Compound, Symmetry, Functional, Result
Hf3Mn2In, P4/mmm, r²SCAN, "electrons per atom (filled shells, Hf 5d) 3.1; band centre from the Fermi level (filled shells, Hf 5d) -2.12 eV; electrons per atom (filled shells, Mn 3d) 6.0; band centre from the Fermi level (filled shells, Mn 3d) -1.29 eV; electrons per atom (filled shells, In 5s) 1.0; band centre from the Fermi level (filled shells, In 5s) -6.47 eV"
FeRhPd2, P4mm, r²SCAN, "electrons per atom (filled shells, Fe 3d) 6.4; band centre from the Fermi level (filled shells, Fe 3d) -3.69 eV; electrons per atom (filled shells, Rh 4d) 8.3; band centre from the Fermi level (filled shells, Rh 4d) -2.61 eV; electrons per atom (filled shells, Pd 4d) 9.3; band centre from the Fermi level (filled shells, Pd 4d) -2.74 eV"
Li3MnSb4O12, P1, r²SCAN+U, "electrons per atom (filled shells, Mn 3d) 5.2; band centre from the Fermi level (filled shells, Mn 3d) -4.37 eV; electrons per atom (filled shells, Sb 5s) 0.8; band centre from the Fermi level (filled shells, Sb 5s) -10.64 eV; electrons per atom (filled shells, Sb 5p) 1.1; band centre from the Fermi level (filled shells, Sb 5p) -7.92 eV"
Au7GaSn2Sb2, I4/mmm, r²SCAN, "electrons per atom (filled shells, Sb 5p) 3.3; band centre from the Fermi level (filled shells, Sb 5p) -3.26 eV"
FrCrF5, Pnma, r²SCAN+U, "electrons per atom (filled shells, Cr 3d) 3.7; band centre from the valence band top (filled shells, Cr 3d) -3.39 eV; electrons per atom (filled shells, F 2p) 5.5; band centre from the valence band top (filled shells, F 2p) -3.14 eV"
TaMo5, Cmmm, r²SCAN, "electrons per atom (filled shells, Ta 5d) 3.9; band centre from the Fermi level (filled shells, Ta 5d) -2.64 eV; electrons per atom (filled shells, Mo 4d) 5.2; band centre from the Fermi level (filled shells, Mo 4d) -2.76 eV"
TiW3P4, Pm, r²SCAN, "electrons per atom (filled shells, Ti 3d) 3.0; band centre from the Fermi level (filled shells, Ti 3d) -2.62 eV; electrons per atom (filled shells, W 5d) 5.2; band centre from the Fermi level (filled shells, W 5d) -3.53 eV; electrons per atom (filled shells, P 3p) 3.6; band centre from the Fermi level (filled shells, P 3p) -4.81 eV"
SrBi2ZrO6, R3, r²SCAN, "electrons per atom (filled shells, Bi 6s) 1.7; band centre from the valence band top (filled shells, Bi 6s) -8.25 eV; electrons per atom (filled shells, Bi 6p) 1.4; band centre from the valence band top (filled shells, Bi 6p) -3.50 eV; electrons per atom (filled shells, Zr 4d) 1.8; band centre from the valence band top (filled shells, Zr 4d) -3.03 eV"
K2AgU2Se6, C2/m, r²SCAN+rVV10, "electrons per atom (filled shells, K 3p) 6.0; band centre from the valence band top (filled shells, K 3p) -14.08 eV; electrons per atom (filled shells, Ag 4d) 9.9; band centre from the valence band top (filled shells, Ag 4d) -3.47 eV; electrons per atom (filled shells, U 6d) 2.5; electrons per atom (filled shells, U 5f) 2.8"
β-BeO, -, r²SCAN, "electrons per atom (filled shells, O 2p) 5.0; band centre from the valence band top (filled shells, O 2p) -2.59 eV"
TbAl2Ge2, P-3m1, r²SCAN, "electrons per atom (filled shells, Ge 4p) 3.2; band centre from the Fermi level (filled shells, Ge 4p) -3.70 eV"
pseudocubic Si3P4, P-43m, r²SCAN, "electrons per atom (filled shells, Si 3p) 2.5; electrons per atom (filled shells, P 3p) 3.7; band centre from the valence band top (filled shells, P 3p) -3.55 eV"
Sr2LaRh4Sb3, P-4m2, r²SCAN, "electrons per atom (filled shells, La 5d) 2.4; band centre from the Fermi level (filled shells, La 5d) -2.75 eV; electrons per atom (filled shells, La 4f) 0.3; band centre from the Fermi level (filled shells, La 4f) -2.03 eV; electrons per atom (filled shells, Rh 4d) 8.6; band centre from the Fermi level (filled shells, Rh 4d) -2.42 eV"
Co3Ru, P-6m2, r²SCAN, "electrons per atom (filled shells, Co 3d) 7.7; band centre from the Fermi level (filled shells, Co 3d) -2.65 eV; electrons per atom (filled shells, Ru 4d) 7.3; band centre from the Fermi level (filled shells, Ru 4d) -3.39 eV"
NaGa(SO4)2, C2/m, r²SCAN, "electrons per atom (filled shells, Ga 4s) 0.5; band centre from the valence band top (filled shells, Ga 4s) -8.61 eV; electrons per atom (filled shells, Ga 4p) 0.9; band centre from the valence band top (filled shells, Ga 4p) -6.77 eV; electrons per atom (filled shells, S 3p) 1.2; band centre from the valence band top (filled shells, S 3p) -6.32 eV"
Rh5PdSn3, P6_3/mcm, r²SCAN, "electrons per atom (filled shells, Sn 5p) 2.5; band centre from the Fermi level (filled shells, Sn 5p) -4.06 eV"